First-principles data

Hf2TiMnAl3 [P6mm] by DFT (LDA) (remark: doubtful) -> conventional cell volume 110.7 Å³, number of atoms in the cell 7
Ti2InZn [P4/mmm] by DFT-PBEsol -> unit cell volume 66.50 Å³, number of atoms in the cell 4
Bi12TiO20 [I23] by r²SCANh -> unit cell volume 1060 Å³, number of atoms in the cell 66, volume per atom 16.06 Å³
xenotime erbium phosphate by hybrid DFT (HSE06) -> volume of the unit cell 280.1 Å³, number of formula units Z 4, volume per atom 11.67 Å³
Ni5Al3 [Im-3m] by r²SCAN+rVV10 -> volume of the unit cell 180.2 Å³, number of formula units Z 2, volume per atom 11.26 Å³
SrAl2TiO6 [Imm2] by MACE-MPA-0 (machine-learned potential) -> cell volume V (Z = 2) 208.3 Å³
CSi3 [Pmmn] by DFT (r2SCAN) -> unit cell volume 118.5 Å³, number of atoms in the cell 8, volume per atom 14.82 Å³
TaIrCoNi [Pmmm] by TPSS -> volume of the unit cell 52.17 Å³, number of atoms in the cell 4, volume per atom 13.04 Å³